Formula	Space group	Functional	Remark	Result
MoFe6Sb4	I4/mmm	r²SCAN	-	cell volume V (44 atoms) 804.8 Å³
MgMoN2	P6_3/mmc	LDA	-	cell volume V (Z = 2) 74.83 Å³; volume per atom 9.353 Å³
TiMo3CN	Imm2	PBEsol	-	cell volume V (Z = 2) 142.8 Å³
defect chalcopyrite HgGa2Te4	-	r²SCAN	-	cell volume V (14 atoms) 457.8 Å³; volume per atom 32.70 Å³
Tm5Sb3	P63/mcm	r²SCAN+rVV10	-	cell volume V (Z = 2) 410.4 Å³; volume per atom 25.65 Å³
SrPbF6	R-3	SevenNet-l3i5 (machine-learned potential)	-	cell volume V (hexagonal axes) 482.1 Å³; number of atoms in the cell 24
La2RhPd	Amm2	r²SCAN	-	cell volume V (Z = 2) 196.2 Å³
double perovskite Ba2FeMoO6	-	PBE	-	cell volume V (40 atoms) 540.4 Å³; volume per atom 13.51 Å³
Lu2AgSn	Fm-3m	AM05	-	cell volume V 364.8 Å³; number of formula units Z 4; volume per atom 22.80 Å³
AuPbAs	P3m1	PBEsol	-	cell volume V 70.80 Å³; number of formula units Z 1
Fe3Co	Imm2	PBEsol	doubtful	cell volume V 78.47 Å³; number of formula units Z 2
Ni2CuZn	P4/mmm	r²SCAN	-	cell volume V 180.0 Å³; number of formula units Z 4; volume per atom 11.25 Å³
LuNpO4	P4/mmm	r²SCAN	-	cell volume V 73.32 Å³; number of formula units Z 1
Mn2AlC2	Cmmm	MACE-MPA-0 (machine-learned potential)	doubtful: it relaxed to a cell whose proportions differ from the given one's by over 8%	cell volume V (Z = 2) 85.82 Å³; volume per atom 8.582 Å³
Ce3RhPt2InPb2	Amm2	r²SCAN	-	cell volume V (Z = 2) 424.6 Å³
tetragonal NaNbO3	P4/mbm	PBE	-	cell volume V (10 atoms) 122.0 Å³
CsKIn2Sb8	Pmn2_1	r²SCAN+rVV10	-	cell volume V 874.1 Å³; number of formula units Z 2; volume per atom 36.42 Å³
Hf2TaC2N	P-3m1	PBEsol	-	cell volume V (Z = 1) 69.11 Å³
YIn3Ga3AlN8	Pm	PET-MAD-S 1.6+D3(BJ) (machine-learned potential)	-	cell volume V (Z = 1) 215.1 Å³; volume per atom 13.44 Å³
Sn6SSe2Te3	C2/m	PET-OMAD-S (machine-learned potential)	-	cell volume V 674.0 Å³; number of atoms in the cell 24
KCdCl2Br	P4/mmm	r²SCANh	-	cell volume V (5 atoms) 147.6 Å³
NaBSe2	P3m1	PET-OMAD-S (machine-learned potential)	-	cell volume V (4 atoms) 82.57 Å³
La2Co2Pt4P3	I4_1/amd	PBE	-	cell volume V (44 atoms) 768.7 Å³; volume per atom 17.47 Å³
black orthorhombic CsPbI3	-	PBE	-	cell volume V 971.3 Å³; number of atoms in the cell 20